| crystal | space group | functional | result |
|---|---|---|---|
| Al2Ga3Sc | P-3m1, trigonal | r²SCAN | unit cell volume 402.5 Å³; number of formula units Z 4 |
| OsFeCa2O6 | Cm, monoclinic | r2SCAN+U | unit cell volume 914.4 Å³; number of formula units Z 8 |
| sulvanite-type Cu3NbS4 | P-43m | PET-MAD-S 1.6 (machine-learned potential) | unit cell volume (8 atoms) 166.3 Å³ |
| silica | Pnma, orthorhombic | GGA-PBEsol | unit cell volume (Z = 4) 141.2 Å³; volume per atom 11.77 Å³ |
| AlCuNiSc | F-43m, cubic | r²SCAN | unit cell volume 225.4 Å³; number of atoms in the cell 16 |
| Co2Fe | P-3m1, trigonal | GGA-PBEsol | unit cell volume (Z = 1) 31.98 Å³ |
| Ga2Ca2O5 | Ima2, orthorhombic | GGA-PBEsol | unit cell volume 434.4 Å³; number of formula units Z 4; volume per atom 12.07 Å³ |
| PbTl2SiS4 | Cm, monoclinic | r2SCAN+rVV10 | unit cell volume 403.0 Å³; number of atoms in the cell 16 |
| stannous fluoride | Fm-3m, cubic | LDA | unit cell volume (12 atoms) 185.4 Å³; volume per atom 15.45 Å³ |
| BiCuS2 | Pnma, orthorhombic | r²SCAN | unit cell volume (16 atoms) 352.0 Å³ |
| Be3Pd2Ni | P-3m1, trigonal | r²SCAN | unit cell volume 62.16 Å³; number of formula units Z 1; volume per atom 10.36 Å³ |
| MoGe | P213, cubic | GGA-PBEsol | unit cell volume 120.8 Å³; number of atoms in the cell 8; volume per atom 15.10 Å³ |
| InCsS2 | R-3m, rhombohedral | PET-OMAD-S (machine-learned potential) | unit cell volume (hexagonal axes) 314.0 Å³; number of formula units Z 3; volume per atom 26.17 Å³ |
| B4Te3SeS4 | P1 | rVV10 | unit cell volume 301.4 Å³; number of formula units Z 1 |
| cubic tantalum nitride | - | GGA-PBEsol | unit cell volume 83.74 Å³; number of atoms in the cell 8 |
| rock-salt indium antimonide | - | TM | unit cell volume 216.7 Å³; number of atoms in the cell 8; volume per atom 27.08 Å³ |
| Bi5TiHf3 | P63/mcm, hexagonal | r2SCAN+rVV10 | unit cell volume 433.8 Å³; number of atoms in the cell 18; volume per atom 24.10 Å³ |
| GaPtU | P-62m, hexagonal | GGA-PBEsol | unit cell volume 168.5 Å³; number of formula units Z 3; volume per atom 18.73 Å³ |
| Al12NbTa2Ti | Pmmm, orthorhombic | GGA-PBE | unit cell volume 255.3 Å³; number of atoms in the cell 16 |
| TiCoRhCu | Pmmm | r²SCAN | unit cell volume (4 atoms) 50.80 Å³ |
| Ga3Y2 | Cmcm, orthorhombic | r²SCAN | unit cell volume 442.6 Å³; number of formula units Z 4; volume per atom 22.13 Å³ |
| Heusler SnCuRh2 | - | r²SCAN | unit cell volume (16 atoms) 233.3 Å³ |
| magnesium telluride | P63/mmc, hexagonal | PET-MAD-S 1.6 (machine-learned potential) | unit cell volume (Z = 2) 127.1 Å³ |
| Zn2SnCd2Te5 | Imm2, orthorhombic | r²SCAN | unit cell volume (Z = 2) 685.5 Å³ |